Task: estimate the r²SCAN+rVV10 result for I41md NbP(001) on P-4m2 Ga2AsP(100) [zincblende (110)].
Answer: shortest distance across 2.51 Å

Q: What does PBEsol give for Ni6PtGe4 (P3m1)?
A: The energy of formation is -0.28 eV/atom.

Q: What does r²SCAN give for the (221) surface of L12 Pt3In (Pm-3m)?
A: The work function is 4.78 eV.

Q: What does r²SCAN give for Ca₃Ru (R-3m)?
A: The density is 2.57 g/cm³, the energy above competing phases is 29 meV/atom, the cohesive energy is 3.11 eV/atom and the states at Fermi level is 0.61 per eV per atom.

Q: What does r²SCAN give for K3MgCd2Cl9 (P-3m1)?
A: The r2SCAN gap without the coupling is 3.48 eV.

Task: estimate the r²SCAN+U+rVV10 result for Cl₄FeH (P2₁/m).
Answer: electrons per atom (filled shells, Fe 3d) 5.9, band centre from the valence band top (filled shells, Fe 3d) -5.31 eV, electrons per atom (filled shells, H 1s) 0.4, band centre from the valence band top (filled shells, H 1s) -4.34 eV, electrons per atom (filled shells, Cl 3p) 5.4 and band centre from the valence band top (filled shells, Cl 3p) -1.50 eV

Q: What does PET-OMat-S (machine-learned potential) give for PdTa (P4/nmm) ((001) biaxial strain, ε∥ = +3%, ε⊥ = 0)?
A: The lowest optical phonon at the zone centre (negative if imaginary) is 109.3 cm⁻¹.

Q: What does r²SCAN+rVV10 give for CdSb₂ (I4₁22)?
A: The calculated band gap is 0.18 eV.

Q: What does r²SCAN give for AuPt₄ (R-3m)?
A: The nearest neighbours (Au–Au) is 2.79 Å and the nearest neighbours (Pt–Pt) is 2.79 Å.

Task: estimate the r²SCAN result for Bi₂Hf₃MnZr₃ (P-62m).
Answer: energy of formation -0.32 eV/atom

Task: estimate the r²SCAN+rVV10 result for C₁₅H₁₅CuN₂O₆P (P-1).
Answer: net moment 0.03 μB/atom

Task: estimate the r²SCAN+rVV10 result for CdCeFrTe₃ (Cmcm).
Answer: electron density of states mass 23 m_e, effective density of conduction states at 300 K 2.7e+21 per cm³, distance to the next conduction band of its spin 0.00 eV, hole density of states mass 28 m_e, effective density of valence states at 300 K 3.7e+21 per cm³ and distance to the next valence band of its spin 0.00 eV

Q: What does r²SCAN+rVV10 with HSE06 band edges give for an yttrium vacancy in ScSe₃Y (C2/m) (in the growth regime where the defect forms most readily) (remark: further charges may be stable)?
A: The formation energy with Fermi level at valence band top (charge +1) is 1.97 eV, the formation energy with Fermi level at valence band top (charge -1) is 2.68 eV and the formation energy with Fermi level at valence band top (charge -3) is 4.20 eV.

Q: What does r²SCAN give for ZrFeRhAl (F-43m)?
A: The mean on site force constant (Zr) is 233 N/m, the mean on site force constant (Fe) is 142 N/m, the mean on site force constant (Rh) is 187 N/m and the mean on site force constant (Al) is 129 N/m.

Task: estimate the r²SCAN+rVV10 result for the ZrO₂(110) (Fm-3m)/HfO₂(110) (Pca2₁) interface.
Answer: work of separation 3.92 J/m², shortest distance across 2.11 Å and interface dipole -0.47 eV

Task: estimate the r²SCAN result for KP₄Pd₂ (I4/mmm).
Answer: energy of formation -0.48 eV/atom

Q: What does r²SCAN give for Mn₂Ru (P6₃/mmc)?
A: The nearest neighbours (Mn–Mn) is 2.29 Å and the nearest neighbours (Mn–Ru) is 2.77 Å.

Q: What does r²SCAN give for the IrO₃(10-11) surface (R-3c) (terminated by a half layer of O, with O and Ir beneath)?
A: The work function is 6.79 eV.

Q: What does r²SCAN give for AlCrO₆Pd (P4₂nm)?
A: The distance to the next valence band of its spin is 0.10 eV.

Q: What does r²SCAN with HSE06 band edges give for a germanium self-interstitial in GeO₄Sr₂ (P2₁/c) (in the growth regime where the defect forms most readily) (remark: further charges may be stable)?
A: The formation energy with Fermi level in mid gap is 3.36 eV.

Task: estimate the r²SCAN result for Se₄V₃ (C2/m).
Answer: vibrational free energy (50 K) 33 meV/atom, vibrational free energy (100 K) 31 meV/atom, vibrational free energy (200 K) 14 meV/atom, vibrational free energy (298 K) -13 meV/atom, vibrational free energy (600 K) -139 meV/atom and vibrational free energy (1000 K) -365 meV/atom

Q: What does r²SCAN0 give for pyrite-type MgTe₂ (Pa-3)?
A: The electronic permittivity is 7.39, the lowest optical vibration at Γ is 65 cm⁻¹ and the highest vibration at Γ, with the longitudinal shift is 257 cm⁻¹.

Task: estimate the r²SCAN result for SrMgAsF (P4/nmm).
Answer: energy of formation -2.30 eV/atom

Q: What does PET-OMAD-S (machine-learned potential) give for In5GaP5As (P3m1)?
A: The bulk modulus is 64 GPa.

Task: estimate the r²SCAN result for Si₄Ti₃Zr₂ (P2₁/c).
Answer: interband ε2 (3 eV) 13 and interband ε2 (5 eV) 10

Task: estimate the r²SCAN with spin–orbit coupling result for Co₃Mn₄ (R-3).
Answer: spin magnetisation 1.83 T

Task: estimate the r²SCAN result for amorphous Si57Al32B11 oxide (remark: a learned potential made the glass).
Answer: static dielectric constant 4.607

Task: estimate the r²SCAN result for Bi₂Pd₉Pt (P4/mmm).
Answer: field gradient Vzz (Bi) -6.46 ×10²¹ V/m², field gradient's asymmetry (Bi) 0.00, quadrupole coupling size (Bi) 65.9 MHz and highest NQR line (Bi) 11.0 MHz

Q: What does PBEsol give for BiKSTe (R3m)?
A: The shear modulus (Hill average) is 18.74 GPa, the Young's modulus (Hill average) is 47.31 GPa, the elastic constant C11 is 64.03 GPa, the elastic constant C12 is 19.42 GPa and the elastic constant C13 is 21.00 GPa.

Q: What does r²SCAN give for A15 GaMo₃?
A: The nearest neighbours (Mo–Mo) is 2.47 Å and the nearest neighbours (Mo–Ga) is 2.76 Å.

Q: What does HSE06 with spin–orbit coupling give for hole transport in AsGePZn (I2₁2₁2₁)?
A: The Seebeck coefficient at 600 K (doping 1e+18 per cm³) is 570 μV/K, the Seebeck coefficient at 600 K (doping 1e+19 per cm³) is 374 μV/K, the Seebeck coefficient at 600 K (doping 1e+20 per cm³) is 197 μV/K and the Seebeck coefficient at 600 K (doping 1e+21 per cm³) is 77 μV/K.

Q: What does HSE06 give for the titanium–fluorine complex (Ti(Hf)–Fᵢ) in monoclinic HfO₂ (P2₁/c) (remark: Ti_Hf–F_i can rearrange into a lower defect)?
A: The net spin moment (charge -1) is 0 μB, the net spin moment (charge -2) is 1 μB and the net spin moment (charge -3) is 2 μB.